Computed values

At the r2SCAN meta-GGA level, InAl2NAs2 (Imm2) shows a unit cell volume (Z = 2) of 235.7 Å³.

At the r2SCAN meta-GGA level, Li$_2$Ge$_4$O$_9$ (Pca2$_1$) shows a unit cell volume (Z = 4) of 686.2 Å³ and a volume per atom of 11.44 Å³.

According to rev-vdW-DF2, Zr3S5Te (R3) has a unit cell volume (hexagonal axes) of 654.1 Å³, a number of atoms in the cell of 27 and a volume per atom of 24.23 Å³.

According to DFT (PBEsol), B19 IrW has a unit cell volume (4 atoms) of 58.98 Å³ and a volume per atom of 14.75 Å³.

At the r2SCAN meta-GGA level, β-HgS (F-43m) shows a unit cell volume (8 atoms) of 209.4 Å³ and a volume per atom of 26.17 Å³.

According to DFT (PBE), vacancy-ordered double perovskite Cs2SnCl6 (Fm-3m) has a unit cell volume of 1242 Å³, a number of formula units Z of 4 and a volume per atom of 34.51 Å³.

At the DFT (PBEsol) level, SnGePb4 (P3m1) shows a unit cell volume of 222.0 Å³ and a number of formula units Z of 1.

At the r2SCAN+SOC level, SrBa$_3$Na$_4$As$_4$ (P$\bar{4}$3m) shows a unit cell volume (12 atoms) of 407.9 Å³.

According to DFT (PBEsol), Al$_7$MnZr$_4$ (Amm2) has a unit cell volume of 409.7 Å³ and a number of formula units Z of 2.

According to r2SCAN+rVV10, BiThTe (P4/nmm) has a unit cell volume (Z = 2) of 186.5 Å³.

According to r2SCAN meta-GGA, AgZnCaBa (Amm2) has a unit cell volume (8 atoms) of 253.1 Å³.

At the DFT (PBEsol) level, Sr2YFeO6 (Fm-3m) (remark: not the ground state) shows a unit cell volume of 510.3 Å³ and a number of formula units Z of 4.

At the DFT (PBEsol) level, Sr2Co4GaSi3 (P4mm) shows a unit cell volume of 162.3 Å³, a number of atoms in the cell of 10 and a volume per atom of 16.23 Å³.

At the HSE06 hybrid DFT level, TiNb2Mo2Co (I4/mmm) shows a unit cell volume (24 atoms) of 369.6 Å³.

According to r2SCAN+D3(BJ)+SOC, C54-TiSi$_2$ has a unit cell volume (24 atoms) of 328.3 Å³.

At the DFT-LDA level, Al$_3$BP$_2$As$_2$ (Pmm2) shows a unit cell volume of 150.0 Å³, a number of atoms in the cell of 8 and a volume per atom of 18.75 Å³.

According to SevenNet-0 (machine-learned potential), Ti$_3$Si$_4$C$_7$ (R3m) has a unit cell volume (hexagonal axes, 42 atoms) of 484.2 Å³.

At the r2SCAN+U level, Mn$_2$Bi$_3$O$_7$ (Cm) shows a unit cell volume (Z = 4) of 684.0 Å³.

According to r2SCAN meta-GGA, Al$_4$LaSi$_3$ (P$\bar{1}$) has a unit cell volume of 1042 Å³ and a number of atoms in the cell of 48.

At the r2SCAN meta-GGA level, half-Heusler RuZrSb shows a unit cell volume of 251.8 Å³ and a number of formula units Z of 4.

At the DFT-LDA level, GeSbSe$_3$ (R$\bar{3}$) shows a unit cell volume (hexagonal axes, 30 atoms) of 748.3 Å³ and a volume per atom of 24.94 Å³.

According to r2SCAN meta-GGA, In2S (Cmcm) has a unit cell volume (Z = 4) of 296.5 Å³.

According to HSE06 hybrid DFT, VTaLi$_2$O$_6$ (R3) has a unit cell volume (hexagonal axes) of 298.5 Å³ and a number of atoms in the cell of 30.

According to PET-OMAD-S (machine-learned potential), BAlP$_2$ (P$\bar{4}$m2) has a unit cell volume (8 atoms) of 124.9 Å³.